Q: What does PBE+U give for Pb3Ta2O8 [C2] (remark: doubtful: it relaxed to a cell whose proportions differ from the given one's by over 8%)?
A: The volume of the unit cell is 442.2 Å³ and the number of formula units Z is 2.

Task: estimate the rVV10 result for IrSF [R3m, rhombohedral].
Answer: conventional cell volume (hexagonal axes) 147.4 Å³, number of formula units Z 3 and volume per atom 16.38 Å³

Q: What does r²SCAN+rVV10 give for K6MgTe4 [P63mc, hexagonal]?
A: The unit cell volume (Z = 2) is 865.7 Å³ and the volume per atom is 39.35 Å³.

Q: What does r²SCAN give for YNi2Ga2 [I4/mmm, tetragonal]?
A: The conventional cell volume (Z = 2) is 161.3 Å³.

Q: What does r²SCAN+rVV10 give for IrO(OH) [Pnma, orthorhombic]?
A: The unit cell volume (Z = 4) is 138.4 Å³ and the volume per atom is 8.650 Å³.

Task: estimate the EAM (force field) result for FeCoPt6Ni6 [Cm, monoclinic].
Answer: volume of the conventional unit cell 353.6 Å³ and number of formula units Z 2

Task: estimate the r²SCAN-L result for InAlPb2 [P4/mmm, tetragonal].
Answer: cell volume 110.5 Å³, number of formula units Z 1 and volume per atom 27.63 Å³

Q: What does r²SCAN give for LiMg2AlF8 [Cmm2, orthorhombic]?
A: The cell volume is 492.0 Å³, the number of formula units Z is 4 and the volume per atom is 10.25 Å³.

Q: What does vdW-DF2 give for AgZnCl3 [Cmc21]?
A: The unit cell volume is 530.8 Å³, the number of formula units Z is 4 and the volume per atom is 26.54 Å³.

Task: estimate the HSE result for Li10Au3Zn4GaAl2As10 [C2, monoclinic].
Answer: unit cell volume 1061 Å³, number of atoms in the cell 60 and volume per atom 17.69 Å³

Q: What does r²SCAN give for GdPdZn [P-62m, hexagonal]?
A: The volume of the unit cell (Z = 3) is 178.7 Å³.

Task: estimate the r²SCAN+D3(BJ) result for CaAg2ZnF8 [C2/m, monoclinic].
Answer: volume of the unit cell (Z = 2) 340.0 Å³

Q: What does PET-MAD-S 1.6 (machine-learned potential) give for GaAlAsSb [P3m1, trigonal]?
A: The volume of the conventional unit cell is 104.6 Å³, the number of formula units Z is 1 and the volume per atom is 26.15 Å³.

Task: estimate the PET-OMAD-S (machine-learned potential) result for rock-salt LiCl [Fm-3m].
Answer: unit cell volume 129.9 Å³, number of formula units Z 4 and volume per atom 16.23 Å³

Q: What does r²SCAN give for CoCuAl [P4/nmm, tetragonal]?
A: The unit cell volume (Z = 2) is 71.56 Å³.

Task: estimate the PET-MAD-S 1.6 (machine-learned potential) result for Ag5Mg [R32, rhombohedral].
Answer: unit cell volume (hexagonal axes) 315.5 Å³ and number of formula units Z 3

Q: What does HSE give for Zn2GeO4 [Cmmm]?
A: The unit cell volume is 146.6 Å³ and the number of atoms in the cell is 14.

Q: What does GGA-PBEsol give for Y2MgO [R-3m, rhombohedral]?
A: The unit cell volume (hexagonal axes) is 250.2 Å³ and the number of formula units Z is 3.

Task: estimate the r²SCAN result for PdTlPb2 [Cmce, orthorhombic].
Answer: volume of the conventional unit cell 820.2 Å³ and number of atoms in the cell 32

Q: What does PET-OMAD-S (machine-learned potential) give for MgS2 [Pnnm, orthorhombic]?
A: The volume of the conventional unit cell (Z = 2) is 114.3 Å³ and the volume per atom is 19.05 Å³.

Task: estimate the r²SCAN result for Ag2Ga3 [P-3m1, trigonal].
Answer: unit cell volume (Z = 1) 93.65 Å³

Task: estimate the GGA-PBEsol result for InBSb2 [P3m1, trigonal].
Answer: unit cell volume 192.0 Å³ and number of formula units Z 2

Q: What does vdW-DF-cx give for TiNbO4 [Cmmm, orthorhombic]?
A: The volume of the unit cell (12 atoms) is 133.6 Å³ and the volume per atom is 11.13 Å³.

Q: What does GGA-PBEsol give for B2 AuCd [Pm-3m, cubic]?
A: The volume of the unit cell is 36.54 Å³ and the number of formula units Z is 1.

Task: estimate the r²SCAN result for ZrNi2Si2 [I4/mmm].
Answer: unit-cell volume 135.6 Å³, number of formula units Z 2 and volume per atom 13.56 Å³

Q: What does HSE12s give for Sn7C [Pm, monoclinic]?
A: The cell volume V (Z = 1) is 234.4 Å³ and the volume per atom is 29.30 Å³.

Task: estimate the MACE-MPA-0 (machine-learned potential) result for PdBiSe [P213].
Answer: volume of the unit cell (12 atoms) 278.0 Å³

Q: What does GGA-PBEsol give for GaAl3As3Sb [R3m, rhombohedral]?
A: The cell volume V (hexagonal axes) is 582.8 Å³ and the number of formula units Z is 3.

Q: What does r²SCAN give for CaLiSb [I4/mmm]?
A: The cell volume is 316.6 Å³, the number of formula units Z is 4 and the volume per atom is 26.38 Å³.

Task: estimate the r²SCAN+rVV10 result for Ru2InSb5 [P21/c, monoclinic].
Answer: unit-cell volume (Z = 8) 1489 Å³ and volume per atom 23.26 Å³

Q: What does MACE-MPA-0 (machine-learned potential) give for InGa2Al3As4Bi2 [Cm, monoclinic]?
A: The unit cell volume is 660.9 Å³, the number of formula units Z is 2 and the volume per atom is 27.54 Å³.

Q: What does TPSS give for Mo3Ni [Pm-3m]?
A: The cell volume (4 atoms) is 57.29 Å³ and the volume per atom is 14.32 Å³.